When intermetallic TaVPt2 [No. 65] is calculated with r²SCAN, the NN Pt–Pt separation is 2.76 Å, the NN Ta–Ta separation is 2.76 Å and the NN V–V separation is 2.76 Å. When Al incorporated on the Hf sublattice in 1T-hafnium disulphide [No. 164] is calculated with HSE (remark: further charges may be stable), the transition level ε(+1/−1) measured from the VBM is 0.25 eV and the transition level ε(+1/−1) measured down from the CBM is 1.62 eV. When Al2As2InSb [No. 6] is calculated with HSE, the V/N is 27 Å3/atom. We ran r²SCAN+rVV10 on cesium lithium strontium iodide (CsLiSr2I6) [No. 146] and found that its electric field gradient Vzz at Cs is 5.02 ×10²¹ V/m², its (Vxx − Vyy)/Vzz at the Cs site is 0.00, its abs(CQ) for Cs is 0.417 MHz, its highest Cs NQR frequency is 0.089 MHz and its electric field gradient Vzz at Li is 0.00 ×10²¹ V/m². We ran r²SCAN on D019 Co3Mo [No. 194] and found that its highest phonon frequency ω_max is 301 cm-1, its first moment of the normalized phonon density of states is 210 cm-1, its first-moment Debye temperature is 402 K, its largest phonon band gap is 0 cm-1, its zero-point energy (ZPE) is 39.0 meV atom⁻¹ and its specific isochoric heat capacity cv at T = 298 K is 0.335 J g⁻¹ K⁻¹. We ran r²SCAN on yttrium iron cobalt silicide (Y3Fe2Co4Si6) [No. 12] and found that its G-modulus is 103 GPa and its E is 247 GPa. When copper zinc tin sulfide [No. 112] is calculated with r²SCAN+SOC (remark: The undoped crystal's own electrons and holes change the coefficient by 10 μV/K or more up to 10¹⁸ per cm³ at 600 K and up to 10¹⁹ at 900 K, and the second set's often at heavier doping and lower temperature too. Those values, of which some even have their sign reversed, hang on the gap, and on giving electrons and holes the same relaxation time. r2SCAN usually makes a gap too narrow. HSE06 gives these bands a gap of 1.28 eV), the intrinsic Seebeck coefficient at 300 K is -543 uV/K, the intrinsic Seebeck coefficient at 600 K is -256 uV/K and the intrinsic Seebeck coefficient at 900 K is -169 uV/K. We ran TM on sodium aluminum hafnium oxide (NaAlHfO4) [No. 82] and found that its theoretical VBM–CBM gap is 4.0 eV. When strontium indium silicide (SrInSi) [No. 194] is calculated with r²SCAN, the unscreened Drude plasma energy is 2.47 eV, the smallest principal Drude plasma energy ħω_p is 2.00 eV, the lowest bulk plasmon energy is 12.04 eV, the solar absorptance of an opaque sample is 53 % and the spectral width of the hyperbolic regime is 0.00 eV. When Au20HePd28 [No. 123] (treated as non-magnetic) is calculated with r²SCAN, the E_form is 0.0 eV/atom. We ran PBEsol+DMFT on SrCaCo8Sn4 [I422] and found that its long-time d-shell moment in the paramagnet (maximum over sites) is 0.693 Bohr magnetons, its largest instantaneous d-shell magnetic moment is 1.532 Bohr magnetons and its quasiparticle mass enhancement factor m*/mb is 2.169. We ran r²SCAN on Ag2GeS3 [No. 44] and found that its electron DOS mass mde is 0.15 m_0, its CB effective density of states at 300 K is 1.5e+18 per cm³, its energy difference between the first and second conduction bands is 2.12 eV, its hole effective mass mh* is 1.0 m_0, its density-of-states mass md* for holes is 1.6 m_0 and its valence-band effective DOS at 300 K is 5.1e+19 per cm³. When Ni on Zr's site in 1T-ZrS2 [P-3m1] is calculated with HSE (remark: further charges may be stable), the transition level ε(0/−1) measured from the VBM is 0.51 eV, the transition level ε(0/−1) measured down from the CBM is 1.20 eV, the transition level ε(−1/−2) measured from the VBM is 0.65 eV and the transition level ε(−1/−2) measured down from the CBM is 1.07 eV. We ran r²SCAN on CoRh6Pt2 [C2/m] and found that its absolute local spin moment on Co including SOC is 2.30 Bohr magnetons, its absolute local spin moment on Rh including SOC is 0.36 Bohr magnetons and its net spin moment with SOC is 4.59 μB per formula unit. When ILiPbSe [No. 160] is calculated with r²SCAN+rVV10, the E_above_hull is 44 meV atom⁻¹, the E_coh is 3.19 eV/atom, the ρ_calc is 6.16 g/cc and the spin-orbit-corrected formation energy per atom is -0.917 eV/atom. We ran HSE on P-4m2 AlGaAs2 (001) [zincblende (100)] on top of F-43m GaAs (100), lattice match 2 (remark: not checked against measurements) and found that its valence-band offset (film minus the substrate) is -0.25 eV and its conduction-band offset (film minus the substrate) is 0.18 eV. When the interface of GaAs with Ga0.5Al0.5As is measured, the valence band offset is 210 meV (GaAs's edge is the higher, deduced from modulation-doped p-channel heterojunction). When Zn hopping between interstitial positions in clinopyroxene zinc metasilicate (ion charge: 2, path: the easiest) is calculated with r²SCAN on a learned potential's paths, the migration barrier is 0.78 eV. We ran r²SCAN+SOC on strontium iron iridium arsenide (SrFeIrAs2) [No. 119] and found that its magnetocrystalline anisotropy constant is 13.7 MJ/m³ and its E_MAE is 8.5 meV per magnetic atom. We ran r²SCAN+rVV10 on the 119Sn Mössbauer spectrum of Li2SnBr6 [R-3] and found that its Sn Mössbauer isomer shift with respect to CaSnO3 or SnO2 is 1.05 mm/s, its ΔEQ(Sn) is -0.02 mm/s, its electric field gradient Vzz at Sn is 0.21 ×10²¹ V/m² and its (Vxx − Vyy)/Vzz at the Sn site is 0.00. When chlorine [No. 14] is calculated with HSE06+D3(BJ), the theoretical VBM–CBM gap is 3.6 eV. We ran r²SCAN+rVV10 on I41/amd YVO4(110) on P-3m1 La2O3(0001) and found that its interface separation energy is 0.85 J/m², its shortest film–substrate distance is 2.19 Å and its interface dipole potential step ΔV is 1.20 eV. We ran r²SCAN on Ba2F2O [No. 72] and found that its electron DOS mass mde is 0.52 m_0, its CB effective density of states at 300 K is 9.4e+18 per cm³, its energy difference between the first and second conduction bands is 1.26 eV, its hole effective mass mh* is 14 m_0, its density-of-states mass md* for holes is 16 m_0 and its valence-band effective DOS at 300 K is 1.6e+21 per cm³. When intermetallic CaAg2In2 [No. 12] is calculated with r²SCAN, the electric field gradient Vzz at In is -10.7 ×10²¹ V/m², the (Vxx − Vyy)/Vzz at the In site is 0.01, the abs(CQ) for In is 200 MHz and the highest In NQR frequency is 33.4 MHz. When Cs4CmO5 [No. 79] is calculated with r²SCAN, the magnetic moment per Cm site is 4.69 Bohr magnetons.